Task: estimate the r²SCAN+rVV10 result for NaSbS2 (space group C2).
Answer: volume of the conventional unit cell (Z = 4) 375.0 Å³ and volume per atom 23.44 Å³

Task: estimate the r²SCAN result for rhombohedral Cs4BaU3O12 (space group R-3m).
Answer: volume of the unit cell (hexagonal axes, Z = 3) 1121 Å³

Q: What does r²SCAN give for tetragonal PtAuIn3Al (space group P4/nmm)?
A: The cell volume V is 256.8 Å³, the number of atoms in the cell is 12 and the volume per atom is 21.40 Å³.

Q: What does LDA give for tetragonal TiV2Ir (space group P42/mmc)?
A: The unit cell volume is 108.1 Å³, the number of formula units Z is 2 and the volume per atom is 13.51 Å³.

Task: estimate the r²SCAN+rVV10 result for tetragonal MgHg3S4 (space group I-42m).
Answer: conventional cell volume 396.0 Å³ and number of formula units Z 2

Task: estimate the HSE06 result for orthorhombic ZnAlSbTe (space group Pmn21).
Answer: unit cell volume (Z = 2) 233.5 Å³

Q: What does r²SCAN give for tetragonal YHfGe2N5 (space group P-42m)?
A: The volume of the unit cell (Z = 4) is 455.4 Å³ and the volume per atom is 12.65 Å³.

Task: estimate the r²SCAN result for hexagonal RbScO2 (space group P63/mmc).
Answer: unit cell volume 117.0 Å³, number of formula units Z 2 and volume per atom 14.62 Å³

Task: estimate the r²SCAN result for monoclinic Sr2Cu2Zn (space group C2/m).
Answer: cell volume V 247.0 Å³ and number of atoms in the cell 10

Q: What does SevenNet-0 (machine-learned potential) give for tetragonal Ba3Ca3GaBiO2 (space group P-4m2)?
A: The unit cell volume (10 atoms) is 282.5 Å³.

Task: estimate the r²SCAN result for trigonal sodium dithionate (space group P-31m).
Answer: conventional cell volume (10 atoms) 136.6 Å³

Task: estimate the MACE-MPA-0 (machine-learned potential) result for monoclinic MnFe4Pt5 (space group P2/m) (remark: not the ground state).
Answer: cell volume (10 atoms) 142.3 Å³